Computed values

When Cs₂AgHgCl₆ [I4/mmm] is calculated with r2SCAN+rVV10, the cell volume V is 580.0 Å³ and the number of formula units Z is 2.